Calculated properties

| crystal | space group | theory | result | experiment |
|---|---|---|---|---|
| Cu2O2Sr | I4/mmm | r²SCAN | mass density 3.27 g/cc; ΔE vs. competing phases 119 meV atom⁻¹; cohesive energy per atom 4.48 eV/atom | Cu2O2Sr (I41/amd): density = 5.54 g/cm³ (single crystal, X-ray density, X-ray diffraction) |
| GdRuC2 | Cmcm | r²SCAN | mass density 8.89 g/cc; cohesive energy per atom 6.66 eV/atom; total DOS at the Fermi energy 0.47 per eV per atom | - |
| CoCr2Se4 | C2/m | r²SCAN | mass density 5.98 g/cc; cohesive energy per atom 3.79 eV/atom | - |
| As8O11 | P1 | r²SCAN | mass density 4.00 g/cc; ΔE vs. competing phases 36 meV atom⁻¹; cohesive energy per atom 4.04 eV/atom | - |
| F8HfPd | C2/m | r²SCAN+rVV10 | mass density 5.80 g/cc; ΔE vs. competing phases 153 meV atom⁻¹; cohesive energy per atom 4.42 eV/atom | - |
| half-Heusler FeSbV | - | r²SCAN+rVV10 | mass density 7.73 g/cc; cohesive energy per atom 4.35 eV/atom; total DOS at the Fermi energy 0.12 per eV per atom | - |
| C6Gd | P6/mmm | r²SCAN | mass density 5.14 g/cc; cohesive energy per atom 7.15 eV/atom; total DOS at the Fermi energy 0.15 per eV per atom | - |
| Os6Re | Pnma | r²SCAN | mass density 22.34 g/cc; ΔE vs. competing phases 2 meV atom⁻¹; cohesive energy per atom 8.09 eV/atom; total DOS at the Fermi energy 0.54 per eV per atom | - |
| H6K2LiRh | P-3m1 | r²SCAN+rVV10 | mass density 2.40 g/cc; ΔE vs. competing phases -37 meV atom⁻¹; cohesive energy per atom 2.81 eV/atom | - |
| Na3(SeO3)F | R3m | r²SCAN | mass density 3.39 g/cc; cohesive energy per atom 3.82 eV/atom | - |
| K2O5Si2 | P63 | r²SCAN+rVV10 | mass density 2.38 g/cc; cohesive energy per atom 5.61 eV/atom | K2O5Si2 (phase not stated): density = 2.5 g/cm³ |
| HfOsSi | F-43m | LDA | mass density 12.33 g/cc; total DOS at the Fermi energy 1.16 per eV per atom | - |